compound, space group, system, method, remark, result
Ta2SeS3, No. 187, -, r2SCAN+rVV10, -, net magnetization 0.13 T; spin polarization of the density of states at the Fermi level -42 %
BaAg2Se2, No. 164, hole carriers, r2SCAN + spin-orbit coupling, "The undoped crystal's own electrons and holes change the coefficient by 10 μV/K or more up to 10¹⁸ per cm³ at 900 K, and the second set's often at heavier doping and lower temperature too. Those values hang on the gap, and on giving electrons and holes the same relaxation time. r2SCAN usually makes a gap too narrow. HSE06 gives these bands a gap of 1.50 eV", maximum PF/τ at 300 K with a Seebeck coefficient of at least 100 μV/K in magnitude 6.6 ×10¹⁰ W/(m K² s)